* RbAuF4 in No. 71: GGA-PBEsol volume of the conventional unit cell (24 atoms) 416.9 Å³
* Mg6GaSn in No. 123: DFT-LDA unit cell volume 167.6 Å³, number of formula units Z 1
* GaAl2As3 in No. 156: GGA-PBEsol cell volume V 274.2 Å³, number of atoms in the cell 12, volume per atom 22.85 Å³
* La2AsS in No. 123: HISS cell volume 109.6 Å³, number of atoms in the cell 4, volume per atom 27.40 Å³
* rock-salt CsF in No. 225: r²SCAN volume of the unit cell (8 atoms) 217.4 Å³
* chalcopyrite ZnSiAs2 in I-42d: DFT-LDA unit cell volume 333.9 Å³, number of atoms in the cell 16, volume per atom 20.87 Å³
* Sr6Ru2ZnO12 in No. 12: GGA-PBE unit cell volume (42 atoms) 592.7 Å³, volume per atom 14.11 Å³
* L12 Ni3Pd: GGA-PBE unit-cell volume (4 atoms) 48.39 Å³, volume per atom 12.10 Å³